1. B2Ba2O6Zn (R-3m): r2SCAN shifted to the HSE06 gap onset of direct absorption at 1 per μm 6.32 eV, calculated onset above band gap 0.66 eV, onset of direct absorption at 10 per μm 7.49 eV, direct absorption at 589 nm 0.00 per μm, efficiency of an ideal solar cell 0.5 μm thick by direct absorption 0.0 %
2. Al6Sc2Y (P6/mmm): DFT-PBEsol (remark: without LO-TO splitting) highest zone-center phonon 420 cm⁻¹
3. P213 PtAl(111) on P63/mmc GaS(0001): r2SCAN+rVV10 (remark: this method failed a lab check: work of separation) work of separation 0.770 J/m²
4. F5Rb2Rh (P4/mmm): DFT-r2SCAN electrons per atom (filled shells, Rb 4p) 6.0, band centre from the valence band top (filled shells, Rb 4p) -9.37 eV, electrons per atom (filled shells, Rh 4d) 7.1, band centre from the valence band top (filled shells, Rh 4d) -2.06 eV, electrons per atom (filled shells, F 2p) 5.7, band centre from the valence band top (filled shells, F 2p) -4.00 eV
5. Al18Mg3Mo2 (Fd-3m): DFT-r2SCAN mean energy of a set of vacancies 0.68 eV
6. Eu5Ge3 (I4/mcm): DFT-r2SCAN formation energy -0.74 eV per atom
7. Ca3Cr2Si3O12 (Ia-3d): r2SCAN+U highest mode slope 4.8 cm-1/GPa, highest mode Gruneisen parameter 0.78, least Gruneisen parameter of modes from 50 cm-1 0.44, bulk modulus 161 GPa; vs experimental value: bulk modulus = 162 GPa (uvarovite, powder, isothermal, static compression)
8. beta-BeLi2O4Si: DFT-r2SCAN mean phonon frequency (Li) 433 cm-1, mean phonon frequency (Be) 661 cm-1, mean phonon frequency (Si) 597 cm-1, mean phonon frequency (O) 524 cm-1
9. orthorhombic perovskite NdO3Rh: DFT-HSE06 (remark: 4f levels left out) calculated band gap 2.27 eV
10. Ir7Ni6 (R-3m): DFT-r2SCAN formation energy 0.42 eV per atom
11. Ge2Ni2Y (P4/nmm): DFT-r2SCAN wavelength (dip in reflectance) 410 nm, reflectance (dip in reflectance) 36 %
12. NaO6Se2Y (Pna2_1): DFT-r2SCAN formation energy -1.91 eV per atom
13. Al2SZr4 (I-42d): DFT-r2SCAN density 5.43 g/cm³, energy above competing phases 167 meV/atom, cohesive energy 5.41 eV/atom, states at Fermi level 0.63 per eV per atom
14. rock-salt MgS: DFT-HSE06 electronic permittivity 4.95, refractive index 2.23, birefringence 0.000, reflectance below the gap 0.144, electronic polarisability 4.78 Å³ per formula unit; vs experimental value: electronic permittivity = 5.1 (rock salt), refractive index = 2.271 (at 589 nm, 298 K)
15. A15 AuV3: DFT-r2SCAN lattice constant a 4.840 Å, density 10.24 g/cm³, mean distance to the nearest neighbour 2.491 Å, mean distance from V to its 14 nearest neighbours 2.812 Å; vs experimental value: a = 4.88 Å (A15)
16. CdNa2S2Se2Sn (C2): r2SCAN+SOC valence spin splitting 41 meV, valence spin splitting coefficient α 0.29 eV Å, conduction spin splitting 0.00 meV
17. Cl6KRbRu (P312): r2SCAN+rVV10 electron density of states mass 12 m_e, effective density of conduction states at 300 K 9.8e+20 per cm³, distance to the next conduction band of its spin 0.03 eV, hole mass 21 m_e, hole density of states mass 9.2 m_e, effective density of valence states at 300 K 7e+20 per cm³
18. AgNiTi4 (P4/mmm): r2SCAN+rVV10 volume 15.6 Å³ per atom
19. CrO6SnTi (P4_2nm): r2SCAN+U other spins edge below the valence band top 0.24 eV, other spins edge above the conduction band bottom 1.69 eV
20. Cd2Se5Zn3 (I-4m2), (001) in-plane biaxial strain of +3.6%: DFT-r2SCAN hole mass (harmonic mean over directions) 0.283 m_e, energy relative to the unstrained cell 11.71 meV/atom, mean in-plane stress, positive in tension 2.016 GPa
21. Li2Nb4O11 (R3c), gap: HSE06, wavelength: 589, thickness: 500: r2SCAN with independent particles and HSE06's gap, where absorption reaches 1 per μm (remark: by direct transitions alone, 0.24 eV above the indirect gap) photon energy at which absorption reaches 1 per μm 4.56 eV
22. AgAu4Pt (Cmc2_1): DFT-r2SCAN unscreened plasma energy of free electrons 6.59 eV, least unscreened plasma energy over polarisations 6.12 eV, lowest plasmon 22.45 eV, plasmonic quality −ε1/ε2 at 633 nm 0.73, sunlight absorbed by an opaque piece 30 %, daylight through a 10 nm film 32 %
23. TlCrPuO6 (P-31c): DFT-r2SCAN magnetisation 0.51 T
24. Au2F8Zn (C2/m): r2SCAN+rVV10 energy above hull 19 meV/atom, cohesive energy 3.07 eV/atom, density 6.87 g/cm³, formation energy with spin-orbit coupling -1.595 eV/atom
25. OsSi2 (Cmce), temperature: 900, bands: hse06, carriers: electrons, doping: 19: perturbation theory (r2SCAN) electronic permittivity, as AMSET was given it 15.4
26. Cr(110)/polar orthorhombic hafnia-type HfO2(210) interface: r2SCAN+rVV10 spacing 1.72 Å
27. Br2Cl4GeRbSc (C2): DFT-PBEsol transverse speed of sound in a polycrystal 1.261 km/s, elastic Debye temperature 133.0 K
28. Mo2Se8TaV (P3m1): r2SCAN+rVV10 (remark: doubtful: the average over energy may be far from the value at the Fermi level itself, and can even change the other way) density of states within about 0.4 eV of the Fermi level 0.199 states/eV per atom
29. F6KMnV (P312), (0001) in-plane biaxial strain of -1%: PBEsol+DMFT largest lasting moment of a d shell in the paramagnet 4.917 μB, largest instantaneous moment of a d shell 4.925 μB
30. Na2HfBr6 (P-31m): DFT-HSE06 calculated band gap 4.41 eV
31. Ag2Ga2SeS3 (C2): r2SCAN+rVV10 volume 22.0 Å³ per atom
32. MnN (Fm-3m), Se substituting for N, 1 in 16: DFT-PBEsol (remark: not the ground state) lattice constant a 4.119 Å, mean distance from the doped site to its 6 nearest neighbours 2.286 Å, change in volume per atom 6.031 %